Calculated properties

## Sc2CoAgC (space group P4/mmm, #123)
DFT (r2SCAN) results
C 2p electron count per atom (filled states): 3.5
E_F-referenced center of mass of the occupied C 2p partial DOS: -3.80 eV

## Ta2PtAl (space group P4mm, #99)
DFT (r2SCAN) results
formation enthalpy: -0.53 eV/atom

## NaMoSiO5 (space group C2/c)
r²SCAN+U shifted to the HSE06 gap results
calculated energy difference ΔE (absorption onset minus band gap): 0.54 eV
E_onset (direct absorption, α = 10/μm): 1.59 eV
ideal solar cell efficiency for a 0.5 μm thick absorber with direct absorption only: 15.6 %

## HfNbZn6 (space group P4/mmm)
DFT (r2SCAN) results
real part of the dielectric constant at a wavelength of 633 nm: -0.28
ε_2 at 633 nm: 12

## AgVTe4 (space group C2/m, #12)
r²SCAN+rVV10 results
modulus of rigidity (G): 19.9 GPa
Young's modulus E: 50.1 GPa
Poisson's ratio ν: 0.26
volumetric mass density: 6.71 g/cc
bulk modulus of elasticity: 34.5 GPa
universal elastic anisotropy (A_U): 0.60

## MgCr7(SO4)12 (space group P1, #1)
r²SCAN+U results
volumetric mass density: 3.02 g/cc

## CsCoScSe3 (space group Cmcm, #63), 300 K
r²SCAN+rVV10 results
median free path ℓ of the phonons that carry heat: 12 nm
median velocity of the phonons responsible for heat conduction: 1.6 km/s
median τ of heat-carrying phonons: 8.1 ps

## ordered Ga0.75Al0.25N (space group Pmm2, #25)
DFT (r2SCAN) results
a-axis length: 3.158 Å
b: 6.317 Å
cell length c: 4.463 Å
volumetric mass density: 5.449 g/cc
nearest-neighbor distance averaged over all atoms: 1.916 Å
average distance from N to its 4 nearest neighbors: 1.934 Å

## InGaSeTe (space group P3m1, #156), -1.5% (0001) biaxial strain, out-of-plane dimension fixed
MACE-MPA-0+D3(BJ) (machine-learned potential) results
remark: without LO-TO splitting
ω_max(Γ): 250 cm⁻¹

## Ca2AcBiO6 (space group R3, #146)
r²SCAN shifted to the HSE06 gap results
refractive index perpendicular to the c axis at 589 nm: 2.07
real part of the refractive index for E ∥ c at 589 nm: 2.03

## Ag2NiSi (space group P6_3/mmc, #194)
DFT (LDA) results
N(E) within ~0.2 eV of E_F: 0.461 states/eV per atom

## Rb3V5O14 (space group P31m)
DFT (r2SCAN) results
conduction-band effective mass: 2.20 mₑ